DFT results

r2SCAN meta-GGA predicts that SrHfO3 (strontium hafnate) (Imma) has a bulk modulus B of 167 GPa. r2SCAN meta-GGA gives LiFe6Ge4 (R-3m) a resistivity–mean free path product along the worst axis of 78.5 ×10⁻¹⁶ Ω m². rMS-RPBEl predicts that Sc3InN3Sb (P3m1) (remark: doubtful: it includes the strain energy of another functional's geometry) has a ΔE_f of -0.99 eV per atom. DFT (PBEsol) predicts that Cl replacing Te (Cl_Te) (next to 1 Ti and 2 Zr) in a sheet of zirconium titanium telluride (Zr3TiTe8) (1 in 24) (remark: doubtful) has an energy of substitution of -1.34 eV.